Calculated properties

Q: What does HSE06+D3 give for SrHfP2 in R-3m, #166?
A: The unit cell volume (hexagonal axes, Z = 3) is 259.3 Å³.

Task: estimate the LDA result for VWIrNi in Pmmm.
Answer: volume of the conventional unit cell (4 atoms) 51.63 Å³

Task: estimate the GGA-PBEsol result for Th3B2C3 in P2/m, #10.
Answer: unit-cell volume 123.4 Å³, number of formula units Z 1 and volume per atom 15.43 Å³

Q: What does optB86b-vdW give for RbTlSnTeS2 in Pnma, #62?
A: The unit cell volume (24 atoms) is 790.8 Å³.

Task: estimate the r2SCAN+rVV10 result for Y7PtBr12 in R-3.
Answer: cell volume (hexagonal axes) 1833 Å³, number of atoms in the cell 60 and volume per atom 30.55 Å³

Task: estimate the GGA-PBEsol result for K2BaTi2N4 in I41/acd.
Answer: cell volume V 2472 Å³ and number of atoms in the cell 144

Task: estimate the r²SCAN result for Zn2GeSiBiSb3 in P1, #1.
Answer: unit cell volume 229.5 Å³, number of atoms in the cell 8 and volume per atom 28.69 Å³

Q: What does optB86b-vdW give for A15 V3Ge in Pm-3n?
A: The conventional cell volume is 105.7 Å³ and the number of formula units Z is 2.

Task: estimate the LAK result for Pb2BO3Br in P321, #150.
Answer: unit cell volume 150.7 Å³ and number of formula units Z 1

Q: What does r²SCAN give for Cr3Ir7 in Amm2?
A: The unit cell volume is 273.0 Å³, the number of atoms in the cell is 20 and the volume per atom is 13.65 Å³.

Task: estimate the PBEsol+D3(BJ) result for Mg2Cd4SSe5 in P1, #1.
Answer: cell volume V (Z = 1) 316.6 Å³

Q: What does LDA give for SnSiGe4N8 in Pm, #6?
A: The unit-cell volume (14 atoms) is 170.7 Å³.

Task: estimate the GGA-PBEsol result for Sc4Al3GaO12 in R3, #146.
Answer: volume of the unit cell (hexagonal axes) 612.6 Å³ and number of atoms in the cell 60

Q: What does r²SCAN give for CdGeN2 in Pna21?
A: The unit cell volume is 210.4 Å³, the number of atoms in the cell is 16 and the volume per atom is 13.15 Å³.

Task: estimate the LDA result for ScZr4TiSi4 in P4/m, #83.
Answer: unit cell volume (Z = 1) 174.2 Å³

Task: estimate the r²SCAN result for Co5Rh16Ge7 in P4/mmm, #123.
Answer: unit cell volume (28 atoms) 396.2 Å³